compound; space group; functional; largest magnetic moment from the spin density integrated over an atomic sphere [μ_B]
In3ZnTi6; P2_1/m; r2SCAN meta-GGA; 1.20